First-principles data

DFT (r2SCAN) gives BaAlSi5O2N7 (P1) (at 300 K) an a-axis lattice thermal conductivity of a single 100 nm grain of 6.9 W/m·K, a κ$_{L}$ ∥ b (within one 100 nm grain) of 5.6 W/m·K and an intragrain lattice thermal conductivity along c for a grain size of 100 nm of 5.3 W/m·K. r2SCAN+rVV10 gives SrLaAsTe (No. 160) (temp. 300 K) an a-axis lattice thermal conductivity of a single 100 nm grain of 4.9 W/m·K, a κ$_{L}$ ∥ b (within one 100 nm grain) of 4.9 W/m·K and an intragrain lattice thermal conductivity along c for a grain size of 100 nm of 4.3 W/m·K.